Compound	Symmetry	Method	Result
K4SnSe4	Pnma	r2SCAN+rVV10	mean Bader charge (K) 0.81 e; mean Bader charge (Sn) 1.21 e; mean Bader charge (Se) -1.12 e
Y₈CAs₃Te₄	R-3m	r2SCAN+rVV10	mean Bader charge (Y) 1.75 e; mean Bader charge (C) -2.40 e; mean Bader charge (As) -1.97 e; mean Bader charge (Te) -1.41 e
Ba2BiHfO6	I4/m	r²SCAN	mean Bader charge (Ba) 1.59 e; mean Bader charge (Bi) 2.19 e; mean Bader charge (Hf) 2.65 e; mean Bader charge (O) -1.34 e
strontium iridium oxide SrIrO₃	Cmcm	r²SCAN	mean Bader charge (Sr) 1.60 e; mean Bader charge (Ir) 1.68 e; mean Bader charge (O) -1.09 e